First-principles data

AuHf12Sn3O32 (space group P1) by DFT (r2SCAN) => unit cell volume 585.1 Å³, number of atoms in the cell 48, volume per atom 12.19 Å³
Na₂AgTlBr₆ (space group #146) by DFT-PBEsol => volume of the unit cell (hexagonal axes) 868.1 Å³, number of atoms in the cell 30
Sc$_2$MgZn$_3$ intermetallic (space group P$\bar{3}$m1, no. 164) by DFT (r2SCAN) => unit cell volume 107.3 Å³, number of formula units Z 1, volume per atom 17.88 Å³
Mg$_6$PdAl$_2$ intermetallic (space group P$\bar{6}$2m, no. 189) by DFT (r2SCAN) => cell volume V (9 atoms) 174.8 Å³
Sb$_4$SeTe$_5$ (space group P$\bar{1}$, no. 2) by PET-OMAD-S+D3(BJ) (machine-learned potential) => unit cell volume 288.3 Å³, number of formula units Z 1
praseodymium palladium hafnium oxide (Pr$_2$PdHfO$_7$) (space group Imma, no. 74) by DFT (r2SCAN) => volume of the unit cell 591.8 Å³, number of formula units Z 4
ZrRh3Si2 (space group C2/m) by DFT (r2SCAN) => volume of the conventional unit cell (36 atoms) 542.9 Å³
GeSb$_2$S$_2$Te$_2$ (space group R3m, no. 160) by r²SCAN+rVV10 => unit cell volume (hexagonal axes) 565.2 Å³, number of atoms in the cell 21
CaRh$_3$SiGe (space group P$\bar{6}$m2, no. 187) by DFT-PBEsol => volume of the unit cell (6 atoms) 97.94 Å³
Cd$_2$SSe (space group R$\bar{3}$m, no. 166) by PET-OMAD-S (machine-learned potential) => unit cell volume (hexagonal axes, 12 atoms) 252.4 Å³
Ba4As2Se (space group I-42d) by DFT (r2SCAN) => unit-cell volume (28 atoms) 994.0 Å³
LiIn2F7 (space group Aem2) by DFT (r2SCAN) => unit-cell volume (Z = 4) 612.4 Å³
quartz (SiO$_2$) (space group P3$_2$21, no. 154) by DFT-PBEsol => volume of the unit cell (Z = 3) 116.1 Å³, volume per atom 12.90 Å³
Hg$_2$SSe (space group P$\bar{4}$m2, no. 115) by AM05 => unit cell volume 110.0 Å³, number of formula units Z 1
nickel aluminum boride (Ni$_2$AlB$_2$) (space group Cmmm, no. 65) by DFT-PBEsol => unit cell volume 90.87 Å³, number of formula units Z 2
copper nickel oxide (CuNiO$_2$) (space group C2/m, no. 12) by DFT-PBEsol => unit cell volume (8 atoms) 74.29 Å³, volume per atom 9.287 Å³
Cs$_2$UO$_2$Cl$_4$ (space group C2/m, no. 12) by DFT (r2SCAN) => cell volume (Z = 2) 535.1 Å³
Ba$_2$N$_2$At (space group C2/c, no. 15) by DFT (r2SCAN) => unit cell volume 564.1 Å³, number of formula units Z 4
lead calcium hafnium oxide (PbCaHf$_2$O$_6$) (space group P4/mmm, no. 123) by DFT-PBEsol => cell volume V 136.3 Å³, number of atoms in the cell 10
wurtzite InP (space group P6$_3$mc, no. 186) by DFT-PBE => unit cell volume (Z = 2) 105.8 Å³, volume per atom 26.44 Å³
ZrNb (space group P4/nmm) by DFT (r2SCAN) => unit cell volume (Z = 2) 82.36 Å³
zinc-blende AlAs (space group F-43m) by r²SCAN+D3(BJ) => volume of the conventional unit cell (8 atoms) 180.5 Å³
LaInAl intermetallic (space group P6$_3$/mmc, no. 194) by rVV10 => unit cell volume 159.6 Å³, number of atoms in the cell 6, volume per atom 26.60 Å³
LiSiBO4 (space group Pc) by DFT (r2SCAN) => unit cell volume (Z = 4) 263.8 Å³, volume per atom 9.420 Å³